DFT results

With r2SCAN, we obtain for Hg2Ca3 (P4/mbm) a real part of the dielectric constant at a wavelength of 633 nm of -13 and an ε2 at 633 nm of 8.3.